First-principles data

At the r2SCAN+rVV10 level, orthorhombic Ag6Ca3Sn5 [Immm, #71] shows a magnetic moment of 0.00 μB per formula unit.